W₂CrMn₃ in #166 by PBEsol => volume of the unit cell (hexagonal axes) 219.4 Å³, number of atoms in the cell 18
W₂NiPt in #47 by r2SCAN => volume of the unit cell (Z = 1) 57.12 Å³